Q: What does r2SCAN meta-GGA give for the (103) surface of BaSrZn (I4mm) (ending in Sr over Zn)?
A: The E_vac − E_F is 2.63 eV.

Task: estimate the r2SCAN+D4 result for the (0001) surface of Sc2TaS6 (P-31m).
Answer: E_vac − E_F 6.85 eV

Task: estimate the r2SCAN meta-GGA result for the (101) facet of Ba₄Sc₃O₁₀ (barium scandium oxide) (I4/mmm) (top layer O, then Ba and O).
Answer: E_vac − E_F 5.02 eV

Task: estimate the r2SCAN meta-GGA result for the (100) facet of YW₂O₆ (yttrium tungsten oxide) (Pmc2₁).
Answer: E_vac − E_F 4.42 eV

Task: estimate the r2SCAN meta-GGA result for the (100) surface of Y2Mn2B2C (C2/m) (ending in half a plane of C over Y).
Answer: E_vac − E_F 3.05 eV

Q: What does r2SCAN meta-GGA give for a sheet of TaMoS3Se (Pmc21) (2 layers) (remark: doubtful)?
A: The E_vac − E_F is 6.09 eV.

Task: estimate the r2SCAN meta-GGA result for the (001) surface of Hf3ZrO (P-1).
Answer: E_vac − E_F 4.28 eV

Task: estimate the r2SCAN meta-GGA result for the (20-3) surface of CaW3O9 (P21/m).
Answer: E_vac − E_F 3.80 eV

Q: What does r2SCAN meta-GGA give for the (0001) facet of HfZrN₂ (hafnium zirconium nitride) (R3̄m) (top layer half a plane of Zr, then N)?
A: The E_vac − E_F is 3.86 eV.

Q: What does r2SCAN+rVV10 give for the (010) facet of LaY₅Sb₆ (lanthanum yttrium antimonide) (C2/m) (top layer LaYSb₂, then Y₂Sb₂)?
A: The E_vac − E_F is 3.70 eV.

Q: What does r2SCAN meta-GGA give for the (112̄) facet of Fe₁₃Ge₂ (iron germanide) (P1̄)?
A: The E_vac − E_F is 4.69 eV.

Task: estimate the r2SCAN meta-GGA result for the (010) facet of Ti-Zn-Ga compound Ti₂ZnGa₃ (Cmmm) (top layer Ga, then Ti).
Answer: E_vac − E_F 4.19 eV

Q: What does HSE06 hybrid DFT give for the (010) facet of Zr-Ti-Zn compound Zr₄TiZn (Cmmm) (12.9 Å thin film)?
A: The E_vac − E_F is 3.66 eV.

Q: What does r2SCAN meta-GGA give for orthorhombic RuMoP (210) (top layer P, then Mo)?
A: The E_vac − E_F is 4.55 eV.

Task: estimate the r2SCAN meta-GGA result for the (001) facet of Ba-Pd-Au-In compound BaPdAuIn₂ (P4/nmm) (top layer half a plane of Ba, then In).
Answer: E_vac − E_F 2.16 eV

Task: estimate the r2SCAN+rVV10 result for CuSbTe (100) (C2/m).
Answer: E_vac − E_F 4.03 eV